Crystal, Symmetry, Theory, Crystal elongation from the Wulff construction, Flatness of the Wulff construction, Wulff area fraction of the main facet family [%], Wulff-averaged surface energy [J/m²], E_form (5 nm NP) [eV per atom], Degree of sphericity of the equilibrium crystal habit
NiPtF6, R-3, r2SCAN meta-GGA, 1.12, 1, 99, 0.52, -1.775, 0.81